DFT results

In$_{2}$Mg$_{2}$S$_{4}$Se in P$\bar{3}$m1 / r2SCAN+rVV10 (remark: without LO-TO splitting) / highest-frequency Γ mode without LO–TO splitting 406 1/cm
Ga$_{3}$Pd$_{4}$SnSr$_{2}$ in P$\bar{4}$m2 / r²SCAN (remark: metallic, and in good metals electrons carry most of the heat) / Pugh's ratio B/G 3.63 / longitudinal acoustic velocity 3.96 km/s / shear sound velocity 1.78 km/s / mean sound speed 2.01 km/s / θ$_{D}$ 217 K / minimal lattice thermal conductivity (k$_{min}$) 0.55 W/(m K)
CuPdTi$_{2}$ in I4/mmm / r²SCAN / zz component of the Ti electric-field-gradient tensor in its principal axis system 0.25 ×10²¹ V/m² / (V$_{xx}$ − V$_{yy}$)/V$_{zz}$ at the Ti site 0.00 / magnitude of e²qQ/h at the Ti site 1.48 MHz / highest Ti NQR frequency 0.318 MHz / zz component of the Pd electric-field-gradient tensor in its principal axis system -5.57 ×10²¹ V/m² / (V$_{xx}$ − V$_{yy}$)/V$_{zz}$ at the Pd site 0.00
MgCu2I4 in I-42m / HSE / elastic stiffness constant C$_{33}$ 24.60 GPa / elastic stiffness constant C$_{44}$ 12.32 GPa / Poisson's ratio (Hill) 0.282 / isotropic aggregate V$_{P}$ 2.551 km/s / polycrystalline shear wave velocity 1.404 km/s / elastic-constant Debye temperature T$_{D}$ 144.4 K
Zn3Al2S6 in R3, at 600 K / r²SCAN / phonon frequency at 50% of cumulative κ$_{lat}$ (grain size 100 nm) 56 1/cm / phonon frequency at 90% of cumulative κ$_{lat}$ (grain size 100 nm) 126 1/cm
trigonal GeO$_{2}$ (10$\bar{1}$1)/La$_{2}$SiO$_{5}$ (100) heterojunction / r2SCAN+rVV10 with HSE06 band edges / valence-band edge of GeO$_{2}$ above that of La$_{2}$SiO$_{5}$ -1.81 eV / conduction-band edge of GeO$_{2}$ above that of La$_{2}$SiO$_{5}$ -2.62 eV
PaBr4F in I4/m / r²SCAN / r2SCAN band gap without spin-orbit coupling 2.00 eV
VSe4At in C2/c / r2SCAN+rVV10 / N(E$_{F}$) including spin-orbit coupling 0.12 per eV per atom